r2SCAN+rVV10 gives Cs2KLuCl6 (space group Fm-3m) a unit cell volume (Z = 4) of 1320 Å³.

HISS gives TaRh2B4 (space group Immm) a unit cell volume (Z = 2) of 129.5 Å³.

SevenNet-l3i5 (machine-learned potential) predicts that MoMnIrGe (space group F-43m) has a unit cell volume of 226.3 Å³ and a number of atoms in the cell of 16.

PET-MAD-S 1.6 (machine-learned potential) gives rock-salt indium(III) arsenide a unit cell volume (8 atoms) of 183.8 Å³ and a volume per atom of 22.98 Å³.

PW91 predicts that NbW3CrN5 (space group P3m1) has a unit cell volume (Z = 1) of 101.4 Å³.

r2SCAN+rVV10 gives I2 S2 U1 (space group C2/m) a unit cell volume of 697.2 Å³ and a number of atoms in the cell of 20.

r²SCAN gives Ag2CdSiSe2S2 (space group C2) a unit cell volume of 381.1 Å³ and a number of formula units Z of 2.

r2SCAN+rVV10 gives Zr<sub>4</sub>NiPd<sub>3</sub>Sn<sub>4</sub> (space group Fmm2) a unit cell volume of 1009 Å³ and a number of atoms in the cell of 48.

GGA-PBE gives CuAg<sub>3</sub>O<sub>2</sub> (space group Ibam) a unit cell volume (Z = 4) of 362.4 Å³.

PET-OMat-S (machine-learned potential) gives Ti<sub>5</sub>CN<sub>4</sub> (space group I4/m) a unit cell volume of 194.8 Å³, a number of formula units Z of 2 and a volume per atom of 9.741 Å³.

r²SCAN predicts that LaYGeBr<sub>2</sub> (space group R3m) has a unit cell volume (hexagonal axes) of 485.7 Å³, a number of formula units Z of 3 and a volume per atom of 32.38 Å³.

r²SCAN gives MgBeGeSiAs<sub>4</sub> (space group I-4) a unit cell volume (Z = 2) of 346.7 Å³ and a volume per atom of 21.67 Å³.